{"formula": "CaMnFeF6", "sg": "P42nm", "xc": "r²SCAN+U", "√⟨u_c²⟩ of F at 298 K [Å]": 0.107, "square root of the mean-square displacement (MSD) of F along an axis normal to c at 298 K [Å]": 0.139}
{"formula": "Co4Ni3", "sg": "Immm", "case": "(110) facet, film thickness 6.0 Å", "xc": "r2SCAN meta-GGA", "near-Fermi-level density of states (DOS, window half-width ≈ 0.2 eV) [states/eV per atom]": 0.829, "spin polarization near E_F [%]": -69.32, "largest local magnetic moment (spin contribution) [μB]": 2.032}
{"formula": "Ba2ZnSn7", "sg": "P-4m2", "xc": "r2SCAN meta-GGA", "reflectance at 450 nm [%]": 64, "reflectance at 550 nm [%]": 61, "reflectance at 633 nm [%]": 63, "reflectance at 650 nm [%]": 63}
{"formula": "LaScCu2O4", "sg": "P-3m1", "xc": "MN12-SX", "computed minimum direct energy gap [eV]": 3.664}
{"formula": "ordered ZnS0.2Se0.8", "sg": "R3m", "case": "under biaxial strain of -2.4% in the (11-20) plane", "xc": "DFT (PBEsol)", "E_strained − E_unstrained [meV per atom]": 9.905, "⟨σ_∥⟩ (tension positive) [GPa]": -3.072}
{"formula": "H2SeO3", "sg": "P212121", "xc": "r²SCAN+rVV10", "number of 1s electrons per hydrogen atom in filled states": 0.4, "mean energy of the filled hydrogen 1s states measured from the valence band edge [eV]": -6.82, "number of 4p electrons per selenium atom in filled states": 2.1, "mean energy of the filled selenium 4p states measured from the valence band edge [eV]": -4.79, "number of 2p electrons per oxygen atom in filled states": 4.9, "mean energy of the filled oxygen 2p states measured from the valence band edge [eV]": -2.98}
{"formula": "La2MoO6", "sg": "I41/acd", "case": "promethium dopant on a lanthanum site, at the chemical potential limit most favorable to the defect", "xc": "r²SCAN with HSE06 band edges", "remark": "further charges may be stable", "formation energy at the VBM for charge state +2 [eV]": -1.22, "formation energy at the VBM for charge state 0 [eV]": 0.07}
{"formula": "Cu3Au3Nb2Se8", "sg": "R3m", "case": "temperature: 300", "xc": "Boltzmann equation in r²SCAN", "average κ_L at 300 K (BTE, r2SCAN) [W/mK]": 0.58, "lattice thermal conductivity along the least conductive direction at 300 K (BTE, r2SCAN) [W/mK]": 0.53, "lattice thermal conductivity anisotropy ratio κ_max/κ_min at 300 K (BTE, r2SCAN)": 1.28, "r2SCAN BTE mode-averaged phonon linewidth normalized by frequency at 300 K [%]": 4.34, "coherence fraction κ_C/(κ_P + κ_C) at 300 K from r2SCAN BTE calculations [%]": 14.47}
{"formula": "Li2Hg2Te3", "sg": "R-3m", "case": "start: HSE06", "xc": "G0W0 from HSE06 with spin-orbit coupling", "energy margin of the topological classification (G0W0) [eV]": 0.38, "signed inversion gap at the G0W0 level (negative when bands are inverted) [eV]": 0.38, "persistent inversion energy in the single-shot GW approximation [eV]": 0.38}
{"formula": "Nb5Mo4Ir", "sg": "P4/mmm", "xc": "r2SCAN meta-GGA", "optical dielectric constant (real part, 633 nm)": -8.4, "imaginary dielectric function ε_2(633 nm)": 27}
{"formula": "Sr2Cu4GeP3", "sg": "P-4m2", "xc": "HSE06 hybrid DFT", "near-Fermi-level density of states (DOS, window half-width ≈ 0.4 eV) [states/eV per atom]": 0.237}
{"formula": "monolayer WS2 on Fe(100)", "xc": "r²SCAN+rVV10", "unrelaxed work of separation W_sep [J/m²]": 1.013, "interlayer distance [Å]": 2.298, "work function Φ of the contact [eV]": 3.841, "vacuum level (VL) shift due to the added sheet [eV]": 0.517}
{"formula": "LaMnN2", "sg": "Pmmn", "xc": "r2SCAN meta-GGA", "saturation magnetic polarisation J_s [T]": 0.00, "ferromagnetic stabilization energy relative to the lowest competing magnetic order [meV per magnetic atom]": -192.1}
{"formula": "MgHfPt", "sg": "P4/nmm", "xc": "r2SCAN meta-GGA", "wavelength of the reflectance dip [nm]": 690, "dip reflectance [%]": 60}
{"formula": "cubic CdTe(110) on hexagonal InGaO3(10-12)", "xc": "r²SCAN+rVV10", "ideal work of separation [J/m²]": 0.63, "minimum interfacial distance [Å]": 2.18, "potential step due to the interface dipole [eV]": -0.79}
{"formula": "Cs4Te2Se3S", "sg": "P1", "case": "(1-20) facet", "xc": "r²SCAN+rVV10", "E_surf [J/m²]": 0.3}